DFT results

* V₄Si₃GeS₄ (I4̄2m): r2SCAN+rVV10 unit cell volume 332.0 Å³, number of formula units Z 2